Crystal	Symmetry	Functional	Remark	Result
CaCrBr5Cl	P1	rVV10	another spin order may be lower	magnetic moment per formula unit 2.02 μB
Hg2OCl	C2/c	HSE06 hybrid DFT	-	magnetic moment 0.00 μB per formula unit